Simulation summary

With r2SCAN meta-GGA, we obtain for the 155Gd Mössbauer spectrum of KGdP$_{2}$O$_{7}$·2H$_{2}$O (P2$_{1}$/c) an isomer shift against a source in SmPd3 (Gd) of 0.56 mm/s, a quadrupole coupling (Gd) of 3.30 mm/s, a field gradient Vzz (Gd) of 7.49 ×10²¹ V/m² and a field gradient's asymmetry (Gd) of 0.33.